Computed values

Q: What does r2SCAN meta-GGA give for the (001) surface of YCoGa (space group Pnma) (Y termination above Ga)?
A: The surface energy is 1.67 J/m2.

Q: What does r2SCAN meta-GGA give for the (110) surface of Sr₂Sc₂O₅ (space group Pbam)?
A: The surface energy is 1.00 J/m2.

Q: What does r2SCAN meta-GGA give for the (100) surface of Cd₃₁GeSe₂₄S₈ (space group Cm)?
A: The surface energy is 0.33 J/m2.

Q: What does r2SCAN meta-GGA give for the (103) surface of ScCu₂ (space group I4/mmm)?
A: The surface energy is 1.78 J/m2.